Simulation summary

crystal  space group  theory  remark  result
Mg3BeCd2Se6  P1  HSE06  -  unit-cell volume 303.2 Å³; number of formula units Z 1
Au2Ga2S3Se  C2  PBEsol  -  cell volume V 340.6 Å³; number of formula units Z 2
Mn2FeGe  P4/mmm  r²SCAN  doubtful: it relaxed to a cell whose proportions differ from the given one's by over 8%  volume of the conventional unit cell 51.18 Å³; number of atoms in the cell 4; volume per atom 12.79 Å³
Nb2Ni  C2/m  MACE-MPA-0 (machine-learned potential)  -  cell volume V 94.41 Å³; number of formula units Z 2; volume per atom 15.73 Å³